{"formula": "Cd4S3Se", "sg": "Cm, No. 8", "xc": "PET-OMat-S (machine-learned potential)", "cell volume [Å³]": 432.7, "number of formula units Z": 2}
{"formula": "CsCuCoS2", "sg": "I-4m2", "xc": "PBEsol", "cell volume [Å³]": 203.1, "number of atoms in the cell": 10}